First-principles data

r2SCAN with spin-orbit coupling predicts that Tl₂SnTe₅ in I4/mcm, tetragonal has an energy gap from the r2SCAN meta-GGA with spin-orbit interaction of 0.00 eV. Experimentally, Tl2SnTe5 (phase not stated) has a band gap of 0.25 eV (Seebeck curve shape).
r2SCAN with spin-orbit coupling predicts that TlBr₂F in C2/m, monoclinic has an energy gap from the r2SCAN meta-GGA with spin-orbit interaction of 1.88 eV.